* CsCl-type RhIn (space group #221): r2SCAN averaged Rh self-IFC 113 N/m, averaged In self-IFC 149 N/m
* K2HgSnSe4 (space group I-42m): r2SCAN+rVV10 averaged K self-IFC 30 N/m, averaged Hg self-IFC 63 N/m, averaged Sn self-IFC 195 N/m, averaged Se self-IFC 90 N/m
* Hf7TiO16 (space group #1): r2SCAN averaged Hf self-IFC 366 N/m, averaged Ti self-IFC 293 N/m, averaged O self-IFC 229 N/m
* M-fergusonite DyTaO4: r2SCAN averaged Dy self-IFC 226 N/m, averaged Ta self-IFC 623 N/m, averaged O self-IFC 237 N/m
* InSiS3 (space group #12): r2SCAN+rVV10 averaged In self-IFC 114 N/m, averaged Si self-IFC 274 N/m, averaged S self-IFC 148 N/m
* P3N3Cl3F3 (space group Cmc21): r2SCAN+rVV10 averaged P self-IFC 827 N/m, averaged N self-IFC 495 N/m, averaged Cl self-IFC 143 N/m, averaged F self-IFC 243 N/m
* wurtz-stannite Ag2ZnSiS4: r2SCAN averaged Ag self-IFC 48 N/m, averaged Zn self-IFC 98 N/m, averaged Si self-IFC 286 N/m, averaged S self-IFC 157 N/m
* bertrandite Be4Si2O7(OH)2: r2SCAN averaged Be self-IFC 267 N/m, averaged H self-IFC 285 N/m, averaged Si self-IFC 780 N/m, averaged O self-IFC 395 N/m
* SrCo(SeO4)2 (space group #148): r2SCAN+U averaged Sr self-IFC 49 N/m, averaged Co self-IFC 164 N/m, averaged Se self-IFC 937 N/m, averaged O self-IFC 260 N/m
* La2GaSbO7 (space group #74): r2SCAN averaged La self-IFC 223 N/m, averaged Ga self-IFC 181 N/m, averaged Sb self-IFC 544 N/m, averaged O self-IFC 183 N/m
* 3C-SrIrO3: r2SCAN averaged Sr self-IFC 129 N/m, averaged Ir self-IFC 462 N/m, averaged O self-IFC 165 N/m
* ZnAl2O4 spinel (space group #227): r2SCAN averaged Zn self-IFC 204 N/m, averaged Al self-IFC 335 N/m, averaged O self-IFC 282 N/m